formula; symmetry; method; result
SnZnSe2; P4/mmm, no. 123; DFT (LDA); "volume of the unit cell 80.69 Å³; number of formula units Z 1; volume per atom 20.17 Å³"
AlB7N8; Cmm2, no. 35; PBE+D3(BJ); "unit-cell volume 300.6 Å³; number of atoms in the cell 32"
HfTi3N4; Pmmm, no. 47; DFT (r2SCAN); "volume of the conventional unit cell 80.89 Å³; number of atoms in the cell 8; volume per atom 10.11 Å³"
PtCo3Al4; P4/mmm; DFT (r2SCAN); cell volume V (8 atoms) 96.26 Å³